Computed values

indium aluminum oxide InAlO3 (R32, No. 155) | r²SCAN | total magnetic moment 0.00 μB/formula unit
SiSe (R3m) | optB86b-vdW | total magnetic moment 0.00 μB/formula unit
barium mercury telluride Ba7HgTe7 (P4/nmm, No. 129) | r²SCAN | total magnetic moment 0.00 μB/formula unit
Mn3CoNi2 intermetallic (C2/m, No. 12) | r²SCAN | total magnetic moment 5.84 μB/formula unit
GdNbSiN4 (P21/c) | r²SCAN+rVV10 (remark: the magnetic order is undecided) | total magnetic moment 7.0 μB/formula unit
CsLiTcBr6 (P312) | r²SCAN+rVV10 | total magnetic moment 0.00 μB/formula unit
Gd2OSe2 (Pnma, No. 62) | r²SCAN | total magnetic moment 0.00 μB/formula unit
CsCl-type HgMn (Pm-3m, No. 221) | GGA-PBE | total magnetic moment 0.00 μB/formula unit